First-principles data

Within BEEF-vdW, CoMo₃P₄ (P6₃/mmc) (compare: mixture) is found to have a DFT formation energy E_form (BEEF-vdW) of -0.610 eV/atom, a σ(ΔE_f) over the BEEF-vdW ensemble of 0.149 eV/atom, an ensemble spread of the energy of decomposition into competing phases of 1 meV per atom and a fraction of ensemble samples in which its formation from the competing phases is energetically favourable of 32 %.